Computed values

At the r2SCAN level, Hf6CN2 (No. 162) shows a volume of the unit cell (Z = 1) of 142.1 Å³. According to HSE06, MnMoP2 (No. 194) (remark: doubtful) has a cell volume V (8 atoms) of 113.6 Å³ and a volume per atom of 14.20 Å³. According to r2SCAN, MnPdTe (No. 216) has a cell volume V of 252.1 Å³ and a number of formula units Z of 4. According to r2SCAN, Ga4Al2BSb7 (R3m) has a unit cell volume (hexagonal axes) of 1155 Å³ and a number of formula units Z of 3. According to r2SCAN, Cu2AgZn2 (No. 127) has a unit cell volume of 136.9 Å³ and a number of atoms in the cell of 10. At the r2SCAN+D4 level, Ba2PoTe (No. 123) shows a unit cell volume of 179.6 Å³ and a number of formula units Z of 1. According to PBEsol, MnFeNi2 (Pmmm) has a unit cell volume (Z = 1) of 43.32 Å³. According to r2SCAN, TiRu4Al5 (Cmmm) has a unit cell volume of 275.2 Å³, a number of atoms in the cell of 20 and a volume per atom of 13.76 Å³. According to GFN1-xTB (tight binding), ZrS3 (P21/m) (remark: doubtful: it relaxed to a cell whose proportions differ from the given one's by over 8%) has a unit-cell volume (8 atoms) of 151.5 Å³. At the PBEsol level, NbRuCuAl (F-43m) shows a volume of the conventional unit cell (16 atoms) of 227.5 Å³. According to SevenNet-l3i5+D3(BJ) (machine-learned potential), SnS2 (I-42d) has a conventional cell volume of 322.3 Å³, a number of atoms in the cell of 12 and a volume per atom of 26.86 Å³. According to r2SCAN, CaNiAl2 (Cmcm) has a volume of the conventional unit cell (Z = 4) of 297.9 Å³. At the EAM (force field) level, Ta4Pd (No. 69) (remark: doubtful: it relaxed to a cell whose proportions differ from the given one's by over 8%) shows a conventional cell volume of 354.4 Å³, a number of atoms in the cell of 20 and a volume per atom of 17.72 Å³. At the PBEsol level, HfZr2N (No. 12) shows a cell volume of 140.7 Å³, a number of formula units Z of 2 and a volume per atom of 17.58 Å³. According to MACE-MPA-0 (machine-learned potential), K2SiP2 (No. 72) has a unit cell volume (20 atoms) of 547.8 Å³ and a volume per atom of 27.39 Å³. At the PBEsol level, Sr2ZrTiO6 (Pmm2) shows a conventional cell volume of 131.3 Å³, a number of formula units Z of 1 and a volume per atom of 13.13 Å³. At the r2SCAN level, La4Sn2O (No. 139) shows a volume of the conventional unit cell (Z = 2) of 420.7 Å³ and a volume per atom of 30.05 Å³. At the rev-vdW-DF2 level, 1T-platinum(IV) selenide (No. 164) shows a unit cell volume of 63.71 Å³, a number of atoms in the cell of 3 and a volume per atom of 21.24 Å³. According to PBEsol, ordered Nb0.25Ta0.75Si (No. 47) has a volume of the unit cell (8 atoms) of 123.6 Å³ and a volume per atom of 15.45 Å³. According to r2SCAN, MgZnO2 (C222) has a unit-cell volume of 283.3 Å³, a number of formula units Z of 6 and a volume per atom of 11.81 Å³. At the r2SCAN level, GaPaSe4 (No. 125) shows a unit cell volume of 319.3 Å³ and a number of atoms in the cell of 12. At the PET-OMAD-S (machine-learned potential) level, SrLa2O2F4 (No. 139) shows a volume of the unit cell (Z = 2) of 268.6 Å³. At the optB88-vdW level, Cu3IrIn8 (Pm-3m) shows a volume of the unit cell (12 atoms) of 263.4 Å³. At the r2SCAN level, ThC7 (No. 12) shows a conventional cell volume of 349.1 Å³, a number of atoms in the cell of 32 and a volume per atom of 10.91 Å³.